chalcopyrite zinc germanium arsenide (I-42d) | SevenNet-0 (machine-learned potential) | volume of the unit cell: 376.7 Å³ | number of formula units Z: 4